Simulation summary

| Compound | Space group | System | Functional | Result |
|---|---|---|---|---|
| HgGeSe | P21/m | (010) surface, 9.9 Å film | DFT-PBEsol | surface ionization energy 4.56 eV |
| InCu2Y2 | P4/mbm | (211) slab | DFT (r2SCAN) | work function 3.50 eV |
| AgLaSrSeS2 | Cmcm | conduction-band electrons | r²SCAN+SOC | highest power factor over relaxation time (300 K) 5.5 ×10¹⁰ W/(m K² s); highest power factor over relaxation time (600 K) 14 ×10¹⁰ W/(m K² s); highest power factor over relaxation time (900 K) 23 ×10¹⁰ W/(m K² s) |
| Tl2B12H12 | Fm-3 | - | r²SCAN+SOC | valence spin splitting 0.00 meV; valence spin splitting coefficient α 0.00 eV Å; conduction spin splitting 0.00 meV; conduction spin splitting coefficient α 0.00 eV Å |